Simulation summary

monoclinic Ag2SSnTe2 in Cm, Bi(Te), substitution level 1/12
functional: PET-OMAD-S (machine-learned potential)
substitution energy: 0.88 eV

monoclinic P6Pb2SiZn3 in C2
functional: DFT-PBEsol
wavenumber of the lowest-lying optical phonon at the Brillouin zone centre (negative if imaginary): 54.72 cm^-1